Simulation summary

| crystal | space group | system | method | remark | result |
|---|---|---|---|---|---|
| CuAl<sub>2</sub>Cr<sub>3</sub>S<sub>8</sub> | R3m | - | r2SCAN meta-GGA | - | average QTAIM atomic volume of Cu 13.9 Å³; average QTAIM atomic volume of Al 5.0 Å³; average QTAIM atomic volume of Cr 9.6 Å³; average QTAIM atomic volume of S 24.1 Å³ |
| BaTiTe<sub>3</sub> | P6<sub>3</sub>/mmc | - | r2SCAN+rVV10 | - | CIE L* 63; CIE 1976 a* coordinate 2; CIE 1976 b* coordinate -2; metric chroma C*<sub>ab</sub> 3 |
| Sr<sub>3</sub>Ge<sub>2</sub>O<sub>7</sub> | I4/mmm | - | HSE06 hybrid DFT | - | electronic contribution to the dielectric constant 3.73; refractive index 1.93; optical anisotropy Δn 0.009; below-gap reflectance 0.101; electronic polarizability 16.6 Å³ per formula unit |
| SiGe(010) | Cm | hydrogen-terminated film, 5.9 Å thick | WC | - | conduction band minimum below the vacuum level 3.1 eV |
| Sr<sub>2</sub>PtScO<sub>6</sub> | C2/m | - | r2SCAN meta-GGA | - | formation energy -2.5 eV per atom |
| TeCl<sub>3</sub> | Cm | pressure: 4 GPa | HSE06+D3 | - | calculated minimum direct energy gap 3.720 eV |
| Ir<sub>3</sub>Ge<sub>7</sub>(211) | Im-3m | top layer a half-occupied layer of Ge, then 2 Ge | r2SCAN meta-GGA | - | surface energy σ 0.9 J m⁻² |
| Cu<sub>3</sub>TiCl<sub>2</sub>F<sub>6</sub> | P-1 | - | r2SCAN+U | - | Cu 3d orbital occupancy per atom 9.6; occupied Cu 3d band center relative to the valence band maximum -2.73 eV; Ti 3d orbital occupancy per atom 1.7; occupied Ti 3d band center relative to the valence band maximum -6.26 eV; Cl 3p orbital occupancy per atom 5.5; occupied Cl 3p band center relative to the valence band maximum -3.47 eV |
| amorphous germanium-silicon-selenium-sulfur (19 at.% Ge, 28 at.% Si, 40 at.% Se and 13 at.% S) | - | - | r2SCAN+rVV10 | a learned potential made the glass; this method failed its lab check; its conductivities tend to be low | vibrational thermal conductivity at 600 K in the Allen–Feldman model 0.188 W m⁻¹ K⁻¹ |
| Sr<sub>2</sub>GaNbO<sub>6</sub> | I4/m | point defect Ga<sub>Sr</sub> | r2SCAN with HSE06 band edges | - | ZPL position for hole capture by a center of charge -1 2.78 eV; Franck–Condon relaxation energy on hole trapping by the -1 charge state 1.78 eV; ⟨ħω⟩ (h⁺ capture, initial q = -1) 26 meV; lower bound on the HR factor for hole capture at charge -1 68.1; classical hole capture barrier from the configuration coordinate diagram (initial charge -1) 0.14 eV; luminescence band maximum for radiative capture of a hole by the defect with charge -1 1.00 eV |
| Co<sub>3</sub>Os<sub>4</sub> | R-3m | - | r2SCAN meta-GGA | - | net magnetic moment μ 0.0 Bohr magnetons per atom |
| La<sub>2</sub>Pt | I4/mcm | - | HSE06 hybrid DFT | - | calculated band gap 0.0 eV |
| MgHfCo<sub>2</sub> | P4/mmm | - | r2SCAN meta-GGA | - | formation energy -0.1 eV per atom |
| Pmmn Ag3Sn(100) on Im-3m Fe(110) | - | - | r2SCAN+rVV10 | - | work per unit area to separate the interface into two free surfaces 2.81 J m⁻²; shortest interatomic distance across the interface 2.57 angstrom; Φ(Ag<sub>3</sub>Sn) − Φ(Fe) -0.50 eV |
| CuTe<sub>2</sub>Cl | P2<sub>1</sub>/c | - | r2SCAN+rVV10 | - | electron affinity of the monolayer 4.19 eV; monolayer thickness t (top to bottom atomic plane) 2.78 angstrom; bulk interlayer spacing 5.36 angstrom; closest atomic contact between neighboring layers 3.37 angstrom |
| CaYAuTe<sub>3</sub> | P2<sub>1</sub>/m | - | r2SCAN+rVV10 | - | specific isochoric heat capacity c<sub>v</sub> at T = 298 K 0.206 J g⁻¹ K⁻¹ |
| Y<sub>3</sub>Ni<sub>6</sub>Zn<sub>5</sub> | Immm | - | r2SCAN meta-GGA | - | G-modulus 40 GPa; Young's modulus of elasticity 107 GPa |
| Mg4ScS5 | I4/mmm | - | r2SCAN meta-GGA | - | unscreened Drude ħω_p 2.57 eV; smallest principal Drude plasma energy ħω_p 0.43 eV; interband transition threshold 1.11 eV; solar energy absorption of an opaque layer 77 %; fraction of daylight transmitted by a 10-nm-thick film 89 %; width of the photon-energy range with hyperbolic dispersion 0.77 eV |
| Xe (xenon) | P6<sub>3</sub>/mmc | pressure: 2 GPa | SG4 | - | electron effective mass 0.34 m0 |
| MnThN<sub>3</sub> | Pm-3m | double counting: following, bands: pbesol, kelvin: 600 | PBEsol+DMFT at 600 K | - | magnetic-ion contribution to the states at the poorer edge of the DMFT gap (0 if there is no gap or a wide band sets it) 0.00 % |
| Pd4Ag3Sn | I4/mmm | - | r2SCAN meta-GGA | - | worst-axis ρ<sub>0λ</sub> 17.4 ×10⁻¹⁶ Ω m² |
| Sc<sub>2</sub>HfCo<sub>2</sub> | C2/c | - | r2SCAN meta-GGA | - | V<sub>zz</sub>(Sc) 2.29 ×10²¹ V/m²; Sc-site field-gradient asymmetry parameter 0.92; Sc quadrupolar coupling constant C<sub>Q</sub> (absolute value) 12.2 MHz; highest nuclear quadrupole resonance frequency of scandium 2.37 MHz; V<sub>zz</sub>(Hf) -22.9 ×10²¹ V/m²; Hf-site field-gradient asymmetry parameter 0.65 |
| Dy<sub>2</sub>SnS<sub>5</sub> | Pbam | calculated at 600 K | r2SCAN meta-GGA | - | frequency below which phonons contribute 50% of κ<sub>L</sub> in 100 nm grains 64 cm-1; frequency below which phonons contribute 90% of κ<sub>L</sub> in 100 nm grains 181 cm-1 |
| Ca2Au2In3 | C2/m | - | r2SCAN meta-GGA | - | stiffness matrix element C<sub>44</sub> 34.1 GPa; stiffness matrix element C<sub>55</sub> 22.4 GPa; stiffness matrix element C<sub>66</sub> 29.1 GPa; stiffness matrix element C<sub>15</sub> 3.5 GPa; stiffness matrix element C<sub>25</sub> 0.0 GPa; stiffness matrix element C<sub>35</sub> 3.0 GPa |
| SrNiS<sub>3</sub> | P6<sub>3</sub>/mmc | - | r2SCAN+rVV10 | - | calculated band gap 0.0 eV |
| Co<sub>3</sub>Ni | I4/mmm | - | r2SCAN meta-GGA | - | Ni magnetic moment 0.70 μ_B |
| rock-salt hafnium monocarbide(100) | Fm-3m | slab: large | RPBE | - | RPBE adsorption energy of H -0.39 eV |
| CsInSiO<sub>4</sub> | R3 | - | r2SCANh | - | formation energy -2.3 eV per atom |
| Fe<sub>4</sub>Rh<sub>5</sub> | I4/mmm | - | r2SCAN meta-GGA | - | imaginary part of the interband dielectric function at 0.5 eV 114; imaginary part of the interband dielectric function at 0.75 eV 76; imaginary part of the interband dielectric function at 1 eV 52; imaginary part of the interband dielectric function at 1.25 eV 50; imaginary part of the interband dielectric function at 1.5 eV 44; imaginary part of the interband dielectric function at 2 eV 35 |
| Y<sub>4</sub>PoTe<sub>5</sub>(031) | Fdd2 | - | r2SCAN+rVV10 | - | surface energy σ 0.5 J m⁻² |
| Pd8Zn2Al | C2/m | - | r2SCAN meta-GGA | - | imaginary part of the interband dielectric function at 0.5 eV 62; imaginary part of the interband dielectric function at 0.75 eV 47; imaginary part of the interband dielectric function at 1 eV 43; imaginary part of the interband dielectric function at 1.25 eV 34; imaginary part of the interband dielectric function at 1.5 eV 27; imaginary part of the interband dielectric function at 2 eV 20 |
| MgTiO<sub>3</sub> (magnesium metatitanate) | Cmcm | - | HSE06 hybrid DFT | - | wavenumber of the lowest-lying optical phonon at the Brillouin zone centre (negative if imaginary) -96.71 cm-1 |